First-principles data

VZrO4 (#13)
functional: Boltzmann equation in r2SCAN+U
coherence fraction κ_C/κ_L at room temperature (r2SCAN+U, BTE): 6.00 %
mean relative phonon linewidth at room temperature (r2SCAN+U): 1.8 %

La5Mo2O12 (C2)
functional: Boltzmann equation in r2SCAN+U
coherence fraction κ_C/κ_L at room temperature (r2SCAN+U, BTE): 10.53 %
mean phonon Γ/ω at room temperature (r2SCAN+U BTE): 2.82 %